Compound & Space group & Functional & Luminous transmittance of a 10 nm thick film [%] & Bandwidth of hyperbolic dispersion [eV] & Mean imaginary part of the interband dielectric function from 800 to 2500 nm \\
\hline
trigonal Au4Mg2Sr2Ba3 & P-3m1 & r2SCAN+rVV10 & 47 & 0.00 & 35 \\
Sr2RhC2 & P-3m1 & r²SCAN & 38 & 0.00 & 8.4 \\
tetragonal InAg2SrSe4 & I-42m & r2SCAN+rVV10 & 62 & 0.59 & 1.3 \\
Sc2HfTiN4 & P2/m & r²SCAN & 80 & 0.00 & 5.2 \\
monoclinic BiSr2PoO6 & P2_1/c & r²SCAN & 89 & 0.00 & 0.19 \\
trigonal Y2BaSe3 & P-3m1 & r2SCAN+rVV10 & 88 & 0.00 & 12 \\
rhombohedral RhAg6F8 & R-3m & r²SCAN & 80 & 0.07 & 2.1 \\
orthorhombic ScY2Se3 & Immm & r²SCAN & 75 & 0.00 & 4.0 \\
orthorhombic CdP3 & Pmmn & r²SCAN & 67 & 1.65 & 0.57 \\
Ca2LaAg9 & R-3m & r²SCAN & 47 & 0.00 & 47 \\